Calculated properties

Rb₂MgF₂I₂ (I4/mmm); DFT (r2SCAN); calculated band-gap energy: 4.09 eV
ZnCdS (Zn fraction 0.745) (F4̄3m), randomly substituted solid solution; hybrid DFT (HSE06); calculated band-gap energy: 2.92 eV
TiSn (Pnma); hybrid DFT (HSE06); calculated band-gap energy: 0.00 eV
TiNi₃ (Pmmn), under an applied pressure of 10 GPa; LAK; calculated band-gap energy: 0.00 eV
Li2CoP4O12 (Pbcn); hybrid DFT (HSE06); calculated band-gap energy: 5.04 eV
Ca₂NCl (R3̄m), [11̄00]–[112̄0] shear strain: +3%; DFT (LDA); calculated band-gap energy: 2.16 eV
Cu₂CdSiSTe₂Se (Cm), [100]–[010] shear strain: +1.2%; GW (G₀W₀@HSE06); calculated band-gap energy: 1.29 eV
FrNpF₆ (R3̄); DFT (r2SCAN); calculated band-gap energy: 1.35 eV
SiBr₄ (I4̄2m); evGW@r²SCAN; calculated band-gap energy: 8.02 eV
KScSiSe2S2 (P21), on the lattice of KYSiSe2S2; DFT-PBEsol; calculated band-gap energy: 1.82 eV
La3TiP5 (P63/mcm); DFT (r2SCAN); calculated band-gap energy: 0.00 eV
SnMoF₅ (C2/c); hybrid DFT (HSE06); calculated band-gap energy: 3.85 eV
Ge₂H₇NS (Cc); B1WC; calculated band-gap energy: 3.93 eV
Ba₆Ru₃O₁₄ (P3); DFT (r2SCAN); calculated band-gap energy: 0.00 eV
OsN₂ (R3̄); hybrid DFT (HSE06); calculated band-gap energy: 0.00 eV
Mg4Ru (I4/m); DFT (r2SCAN); calculated band-gap energy: 0.00 eV
CsBaAs (P4/nmm); DFT (LDA); calculated band-gap energy: 0.86 eV
Ti₂N (Pmmn); hybrid DFT (HSE06); calculated band-gap energy: 0.00 eV
TiNb₂S₆ (C2/m); hybrid DFT (HSE06); calculated band-gap energy: 0.00 eV
stannite-type Cu₂HgGeS₄; DD-r²SCANH with spin-orbit coupling; calculated band-gap energy: 0.87 eV; vs lab value: Cu2HgGeS4 (high-temperature orthorhombic, Pmn21): band gap = 1.6 eV
ScCoP(010) surface (Pnma), 9.3-Å-thick slab; r²SCAN-L; calculated band-gap energy: 0.00 eV
SrBiFeNbO6 (R3), -0.75% biaxial strain in the (0001) plane; hybrid DFT (HSE06); calculated band-gap energy: 2.43 eV
cubic BaSnO₃ (Pm3̄m); DD-r²SCANH with spin-orbit coupling; calculated band-gap energy: 3.56 eV; vs lab value: band gap = 3.1 eV (perovskite)
LaAuAs (P6₃/mmc); HISS; calculated band-gap energy: 0.00 eV